DFT results

Compound  Symmetry  System  Functional  Surface formation energy [J/m²]
ZrMn6GaSn5  P-6m2  (0001) surface, ending in half a plane of Sn over Sn  r²SCAN  0.85
SrCr2(P2O7)2  P-1  (-112) surface, ending in O over half a plane of O and O  r²SCAN+U  1.08
CeAl  Cmcm  (110) facet, 8.6 Å thin film  PBEsol+SOC  1.27
ZrOsAl  Amm2  (100) facet  r²SCAN  1.83